First-principles data

A H interstitial defect adjacent to Se on a lattice site (Hᵢ–Se_Si) in c-Si was studied in HSE06, where its ε(0/+) − Ev equals 1.10 eV and its Ec − ε(0/+) equals 0.04 eV. Within r2SCAN+rVV10, orthorhombic K₂ZnPo₂ [Ibam, No. 72] is found to have a size of the Zn NMR quadrupolar coupling CQ of 1.32 MHz, a highest ν_NQR(Zn) of 0.385 MHz, a principal component of the electric field gradient at the polonium site of -50.5 ×10²¹ V/m² and a η of the EFG at Po of 0.06. orthorhombic CsAuZnTe₂ [Cmme, No. 67] was studied in r2SCAN, where its cell volume per atom equals 35.1 Å3/atom. Experimentally, MoS2 (hexagonal, P63/mmc) has a linear thermal expansion coefficient of 1.9 10⁻⁶/K (in the basal plane, 300 to 1000 K) and a linear thermal expansion coefficient of 8.65 10⁻⁶/K (along c, 300 to 1000 K). 3R-MoS₂ [R3m, No. 160] was studied in r2SCAN+rVV10, where its a-axis CTE at 300 K equals 6.0 10⁻⁶/K, its b-axis CTE at 300 K equals 6.0 10⁻⁶/K and its linear thermal expansion coefficient along the c axis at 300 K equals 10.5 10⁻⁶/K.